Computed values

CuMg30AlO32 (#123) by r²SCAN → E_hull 31 meV per atom, cohesive energy 5.24 eV/atom, crystallographic density Dx 3.72 g/cm3
potassium dodecafluoro-closo-dodecaborate (#15) by r²SCAN → E_hull 105 meV per atom, cohesive energy 5.34 eV/atom, crystallographic density Dx 2.18 g/cm3
CsNpO2(CO3) (#194) by r2SCAN+U → E_hull 0.0 meV per atom, crystallographic density Dx 5.54 g/cm3
Li2PbCeSe4 (#10) by r²SCAN → E_hull 50 meV per atom, cohesive energy 3.88 eV/atom, crystallographic density Dx 5.65 g/cm3, formation enthalpy with spin-orbit coupling -1.350 eV/atom